- MgZrCo₄ intermetallic in F4̄3m: MS0 density of states within about 0.2 eV of the Fermi energy 0.514 states/eV per atom, spin polarization near the Fermi level 23.06 %, maximum atom-resolved spin moment 0.874 Bohr magnetons
- molybdenum ruthenium silicide (MoRu₅Si₄) in P4/mmm: LDA (remark: doubtful) density of states within about 0.2 eV of the Fermi energy 0.269 states/eV per atom
- Nb₃V intermetallic in Fm3̄m, (1 1 0) slab, 9.1 Å thick film: LDA density of states within about 0.2 eV of the Fermi energy 1.454 states/eV per atom
- CaF2-type PtAl₂, (3 1 1) slab, 14.2 Å thick film: LDA density of states within about 0.2 eV of the Fermi energy 0.436 states/eV per atom
- LaNiCuAl₂ intermetallic in P4/nmm: optB86b-vdW density of states within about 0.2 eV of the Fermi energy 0.869 states/eV per atom
- Sc₅Pd₄Al intermetallic, film with its surfaces parallel to the (101) planes, ~10 Å thick ({510} of the parent cubic lattice), outermost Pd replaced by Au: r²SCAN density of states within about 0.2 eV of the Fermi energy 0.685 states/eV per atom
- ZrIrGa5 in P4/mmm: BEEF-vdW density of states within about 0.2 eV of the Fermi energy 0.391 states/eV per atom
- tungsten tantalum nitride (W₃TaN₄) in Pm: AM05 density of states within about 0.2 eV of the Fermi energy 0.562 states/eV per atom